Calculated properties

* orthorhombic VOF₂ in Ima2: r2SCAN+U+rVV10 unit cell volume (16 atoms) 204.6 Å³
* InP: PET-OMat (a learned potential that was trained on PBE), at its own relaxed structure and not DFT's unit cell volume (Z = 4) 211.6 Å³